Crystal; Symmetry; Functional; Remark; Result
In3AsP2; Cc; HSE06; -; magnetic moment 0.00 μB per formula unit
PdSc7W12O48; No. 1; r2SCAN; the magnetic order is undecided; net magnetic moment 1.00 μB/formula unit
Sc3Ge4; Cmcm; revTPSS; -; total magnetic moment per formula unit 0.00 μB
FePb; No. 191; r2SCAN; another spin order may be lower; net magnetic moment 2.54 μB per formula unit